doubly substituted Pd3Sn (Pd → Au at 7 of 15 Pd sites, Sn → Sb at 1 of 5 Sn sites)
functional: r²SCAN
remark: it fails the test of stability
volume change on forming from the elements: -8.55 %
heat of formation: -0.2706 eV/atom
energy above competing phases: 0.0907 eV/atom

CuAl2-type FeGe2
functional: PBEsol+DMFT
electronic heat capacity coefficient γ: 25.296 mJ/(mol K²)

Pt2CuSn (space group I4/mmm)
functional: r²SCAN
energy above hull: 43 meV/atom
cohesive energy: 4.99 eV/atom
states at Fermi level: 0.25 per eV per atom
unenhanced Sommerfeld coefficient: 2.40 mJ/(mol K²)
density: 15.33 g/cm³
formation energy with spin-orbit coupling: -0.325 eV/atom

Ca2Ni2In (space group Immm)
functional: r²SCAN
energy above hull: 51 meV/atom
cohesive energy: 3.43 eV/atom
states at Fermi level: 0.70 per eV per atom
unenhanced Sommerfeld coefficient: 8.30 mJ/(mol K²)
density: 4.99 g/cm³